First-principles data

With vdW-DF, we obtain for the rhombohedral NiF₃ (11-20) surface (R-3, rhombohedral) (7.2 Å film) (remark: doubtful: it includes the strain energy of another functional's geometry) a specific surface energy of 0.81 J/m².

Calculations on the (100) surface of Ca4Cu (C2/m) with r2SCAN yield a specific surface energy of 0.46 J/m².

With r2SCAN, we obtain for the (111) surface of GdAuO3 (Pbcm) a specific surface energy of 1.02 J/m².

Calculations on the cubic BaLa₂O₄ (2 1 1) surface (Fd-3m, cubic) with r2SCAN (remark: may be polar) yield a specific surface energy of 0.92 J/m².

Calculations on the (010) surface of InAlN2 (Pna21) with r²SCAN+rVV10 yield a specific surface energy of 2.16 J/m².

Calculations on the triclinic LiC₂HO₂ (1 1 0) surface (P-1, triclinic) (8.9 Å film) with LDA (remark: doubtful: it includes the strain energy of another functional's geometry) yield a specific surface energy of 0.24 J/m².

With r2SCAN, we obtain for the hexagonal La₃CoInS₇ (10-10) surface (P6₃, hexagonal) (outermost layer half a plane of Co, subsurface S) a specific surface energy of 0.61 J/m².

Calculations on the (10-12) surface of Mg9Si5 (P63/m) with r2SCAN yield a specific surface energy of 0.97 J/m².

Calculations on the (114) surface of HfZrO4 (I41/a) (ending in half a plane of O over half a plane of O and HfZr) with r2SCAN yield a specific surface energy of 1.26 J/m².

Calculations on the monoclinic Gd₂CoIrB₄ (1 0 -1) surface (P2₁/m, monoclinic) with r²SCAN+rVV10 yield a specific surface energy of 2.12 J/m².

With r2SCAN, we obtain for the (103) surface of Sc2RhIr11Sn2B2 (P4/mmm) a specific surface energy of 2.32 J/m².

Calculations on the rhombohedral Zr₂Te₃ (0001) surface (R-3, rhombohedral) with r2SCAN yield a specific surface energy of 0.58 J/m².

With MACE-MPA-0 (machine-learned potential), we obtain for the trigonal Cs₂NaMnH₆ (11-20) surface (P-3m1, trigonal) (6.2 Å film) a specific surface energy of 0.19 J/m².

Experiment gives SiO2 (phase not stated) a mean surface energy of 0.287 J/m² (surface free energy in vacuo). Calculations on the (10-1) surface of SiO2 (Cc) with r2SCAN (remark: may be polar) yield a specific surface energy of 1.53 J/m².

With r²SCAN+rVV10, we obtain for the monoclinic ordered CdPbSb₁.₅P₀.₅ (3 1 -1) surface (C2, monoclinic) a specific surface energy of 0.39 J/m².

With r²SCAN+rVV10, we obtain for the (010) surface of C22H24CuN4O4 (P-1) (ending in H (out of C2H) over CH2, 2 C (out of C2H) and H) a specific surface energy of 0.12 J/m².

With r2SCAN, we obtain for the μ-phase Ta₆Ni₇ (10-14) surface a specific surface energy of 2.80 J/m².

With r²SCAN+rVV10, we obtain for the rhombohedral Pt₃Te₈ (11-20) surface (R-3, rhombohedral) a specific surface energy of 0.49 J/m².

Calculations on the μ-Nb₆Co₇ (10-14) surface (R-3m, rhombohedral) with r²SCAN+rVV10 yield a specific surface energy of 3.00 J/m².

Calculations on the monoclinic AgGe₃Te₄ (1 0 -1) surface (Pm, monoclinic) with r²SCAN+rVV10 yield a specific surface energy of 0.37 J/m².

With PET-MAD-S 1.6 (machine-learned potential), we obtain for the tetragonal Ag₂CdSiS₄ (1 0 0) surface (I-42m, tetragonal) (5.5 Å film) a specific surface energy of 0.55 J/m².

Calculations on the rhombohedral MoIr₅Pt₂ (0001) surface (R-3m, rhombohedral) with r2SCAN yield a specific surface energy of 1.51 J/m².

Calculations on the monoclinic K₂HgSeTe (0 1 0) surface (P2₁/m, monoclinic) (9.1 Å film) with LDA (remark: doubtful: it includes the strain energy of another functional's geometry) yield a specific surface energy of 0.34 J/m².

Calculations on the hexagonal Mn₃Ge (10-11) surface (outermost layer 2 Mn, subsurface MnGe) with r2SCAN yield a specific surface energy of 1.49 J/m².